- Bi2SbTe5 (space group P-3m1, trigonal): r²SCAN+rVV10 calculated bandgap 0.33 eV
- Sc3GeN2 (space group P-3m1): HSE06 calculated bandgap 0.00 eV
- Pb3Hg2SeTe4 (space group R-3m): optB88-vdW calculated bandgap 0.00 eV
- anilite Cu7S4: r2SCAN calculated bandgap 0.00 eV; vs experimental value: Cu1.75S (alloy, orthorhombic anilite, Pnma): optical gap 2.02 eV (direct-gap extrapolation, thermally evaporated film, Tauc plot)
- calcite-type AlBO3 (space group R-3c, rhombohedral): DD-r²SCANH calculated bandgap 10.12 eV
- podlesnoite (BaCa2(CO3)2F2): GW (G0W0@r²SCAN) calculated bandgap 8.72 eV
- PuOF (space group P4/nmm, tetragonal): rMS-RPBEl (remark: doubtful) calculated bandgap 0.00 eV
- TaRu2Te6 (space group C2/m): HSE06 calculated bandgap 0.00 eV
- potassium arsenide (K2As) (space group R-3m, rhombohedral): HSE06 calculated bandgap 0.53 eV
- Fr2AgBiCl6 (space group Fm-3m): HSE06 calculated bandgap 2.78 eV
- sodium rubidium thallium bromide (NaRb2TlBr6) (space group R-3, rhombohedral): PBEsol calculated bandgap 1.34 eV
- RaSb2O6 (space group P-31m, trigonal), biaxially strained by +3% in the (0001) plane: MGGAC calculated bandgap 3.40 eV
- CdZnB2As4 (space group I-42m, tetragonal): HSE06 calculated bandgap 0.00 eV
- Mn7SiO12 (space group I41/acd): HSE06 calculated bandgap 1.60 eV
- MnNiAl2 intermetallic (space group P4/mmm, tetragonal): r2SCAN calculated bandgap 0.00 eV
- silver cadmium indium sulfide (AgCdInS3) (space group Cm, monoclinic): HSE06 calculated bandgap 1.26 eV